DFT results

With PET-OMAD-S (machine-learned potential), we obtain for TiMoN [P4/nmm] a frequency of the lowest Γ-point optical mode (negative values denote imaginary frequencies) of 164.9 1/cm.
Calculations on silver tetracyanoborate [#215] with r²SCAN yield a frequency of the lowest Γ-point optical mode (negative values denote imaginary frequencies) of 38.48 1/cm, a mean electronic dielectric constant ε∞ of 2.436, a long-wavelength refractive index n∞ averaged over polarisation directions of 1.561 and an extraordinary minus ordinary refractive index of 0.000.
With EAM (force field), we obtain for Al₂Co₃Mo₃ [#155] (4 GPa) a frequency of the lowest Γ-point optical mode (negative values denote imaginary frequencies) of 85.18 1/cm.
Calculations on Ga₃AgP₂Se₂ [#115] with r²SCAN yield a frequency of the lowest Γ-point optical mode (negative values denote imaginary frequencies) of 32.11 1/cm.
Calculations on ZnBe₂SSe₂ [#36] with r²SCAN yield a frequency of the lowest Γ-point optical mode (negative values denote imaginary frequencies) of 84.61 1/cm.
Calculations on beta-indium(II) selenide [#194] (+1% strain along [11-20], no Poisson relaxation) with PET-OMAD-S+D3(BJ) (machine-learned potential) yield a frequency of the lowest Γ-point optical mode (negative values denote imaginary frequencies) of 20.23 1/cm.
With HSE, we obtain for ordered ZnSe₀.₁₂₅Te₀.₈₇₅ [#156] a frequency of the lowest Γ-point optical mode (negative values denote imaginary frequencies) of 21.21 1/cm.
With GGA-PBEsol, we obtain for GeSe2 [I-42d] (+3% biaxial strain in the (110) plane, other dimensions held) a frequency of the lowest Γ-point optical mode (negative values denote imaginary frequencies) of 41.96 1/cm, a mean electronic dielectric constant ε∞ of 7.641 and a long-wavelength refractive index n∞ averaged over polarisation directions of 2.764. Measurements on unstrained GeSe2 (phase not stated) find a refractive index of 2.65 (at 589 nm, least principal value).